{"compound": "LiTlHg₂S₄", "space_group": "I-42m", "method": "r²SCAN+rVV10", "energy above the ground-state hull [meV/atom]": 20, "cohesive energy [eV per atom]": 2.70, "D_calc [g/cm³]": 6.29, "spin-orbit-corrected formation energy per atom [eV per atom]": -0.480}